{"formula": "ZrOH", "sg": "F4̄3m", "xc": "a learned potential, on a structure that the potential relaxed and DFT didn't", "equilibrium volume V0 from ML force field relaxation only (no DFT relaxation) [Å³ per atom]": 10.32, "MLFF formation energy E_form of the MLFF-optimised structure without DFT re-optimisation [eV/atom]": -1.899, "MLP-predicted formation energy with respect to competing phases for a structure relaxed by the MLP only, without DFT [meV per atom]": 305}
{"formula": "HfGaSi (hafnium gallium silicide)", "sg": "Cmcm", "xc": "a learned potential, on a structure that the potential relaxed and DFT didn't", "equilibrium volume V0 from ML force field relaxation only (no DFT relaxation) [Å³ per atom]": 16.87, "MLFF formation energy E_form of the MLFF-optimised structure without DFT re-optimisation [eV/atom]": -0.546, "MLP-predicted formation energy with respect to competing phases for a structure relaxed by the MLP only, without DFT [meV per atom]": 41}
{"formula": "K₂Cu₂NiO₄ (potassium copper nickel oxide)", "sg": "C2/m", "xc": "a learned potential, on a structure that the potential relaxed and DFT didn't", "equilibrium volume V0 from ML force field relaxation only (no DFT relaxation) [Å³ per atom]": 15.53, "MLFF formation energy E_form of the MLFF-optimised structure without DFT re-optimisation [eV/atom]": -1.134, "MLP-predicted formation energy with respect to competing phases for a structure relaxed by the MLP only, without DFT [meV per atom]": 24}